{"compound": "Y2Pt3Si", "space_group": "Pc", "method": "PET-MAD, harmonic, at constant volume, on a structure that the potential relaxed and DFT didn't", "constant-volume heat capacity C_V at 298 K (MLIP, harmonic approximation) [J/(mol K)]": 141.6}
{"compound": "monoclinic Ni2TcNb5B6", "space_group": "Cm", "system": "element: Tc", "method": "a learned potential, harmonic, at constant volume, without any electrons' part, on a structure that the potential relaxed and DFT didn't", "constant-volume heat capacity C_V at 298 K (MLIP, harmonic approximation) [J/(mol K)]": 267}
{"compound": "monoclinic ZrAl2BaO6", "space_group": "C2/c", "method": "PET-MAD, harmonic, at constant volume, on a structure that the potential relaxed and DFT didn't", "constant-volume heat capacity C_V at 298 K (MLIP, harmonic approximation) [J/(mol K)]": 182}
{"compound": "InBS3", "space_group": "P61", "method": "PET-MAD, harmonic, at constant volume, on a structure that the potential relaxed and DFT didn't", "constant-volume heat capacity C_V at 298 K (MLIP, harmonic approximation) [J/(mol K)]": 101.0}
{"compound": "orthorhombic Ru2SrSi", "space_group": "Cmcm", "method": "PET-MAD, harmonic, at constant volume, on a structure that the potential relaxed and DFT didn't", "constant-volume heat capacity C_V at 298 K (MLIP, harmonic approximation) [J/(mol K)]": 92.4}
{"compound": "tetragonal InBeHgNaTe4", "space_group": "I-4", "method": "a learned potential, harmonic, at constant volume, on a structure that the potential relaxed and DFT didn't", "constant-volume heat capacity C_V at 298 K (MLIP, harmonic approximation) [J/(mol K)]": 187.2}
{"compound": "orthorhombic SnZr2O6", "space_group": "Pbcn", "method": "PET-MAD, harmonic, at constant volume, on a structure that the potential relaxed and DFT didn't", "constant-volume heat capacity C_V at 298 K (MLIP, harmonic approximation) [J/(mol K)]": 171.0}
{"compound": "orthorhombic GaGeF7", "space_group": "Imma", "method": "a learned potential, harmonic, at constant volume, without any electrons' part, on a structure that the potential relaxed and DFT didn't", "constant-volume heat capacity C_V at 298 K (MLIP, harmonic approximation) [J/(mol K)]": 175.5}